First-principles data

We ran r²SCAN on ScP2O7 in P21, monoclinic and found that its unit cell volume is 298.6 Å³ and its number of formula units Z is 2.

When NiGaCrO4 in P4122 is calculated with r²SCAN+U, the unit cell volume (28 atoms) is 283.1 Å³.

When Ta5N6 in P63/mcm, hexagonal is calculated with GGA-PBE, the unit cell volume (Z = 2) is 246.4 Å³.

When SnGeC6 in P3m1 is calculated with DFT-LDA, the unit cell volume is 74.88 Å³, the number of formula units Z is 1 and the volume per atom is 9.360 Å³.

When CuAl3 in Pm-3m, cubic is calculated with r²SCAN, the unit cell volume (4 atoms) is 58.74 Å³.

When Ge5SSe4 in R-3m, rhombohedral is calculated with GGA-PBE, the unit cell volume (hexagonal axes, 30 atoms) is 670.0 Å³ and the volume per atom is 22.33 Å³.

When Cd3ZnSe4 in I-42m, tetragonal is calculated with HISS, the unit cell volume is 430.5 Å³ and the number of formula units Z is 2.

When Ca2AcPaSe6 in R3, rhombohedral is calculated with r²SCAN+rVV10, the unit cell volume (hexagonal axes, Z = 3) is 927.9 Å³.

We ran GGA-PBE on NbP4 in P4/mmm, tetragonal and found that its unit cell volume (Z = 1) is 83.78 Å³.

We ran r²SCAN+D3(BJ) on Al7InP8 in P-3m1, trigonal and found that its unit cell volume is 261.6 Å³ and its number of atoms in the cell is 16.

When In4AlAs5 in I-4, tetragonal is calculated with HSE, the unit cell volume (20 atoms) is 544.2 Å³ and the volume per atom is 27.21 Å³.

We ran r²SCAN on PbPdF6 in R-3, rhombohedral and found that its unit cell volume (hexagonal axes, 24 atoms) is 310.8 Å³.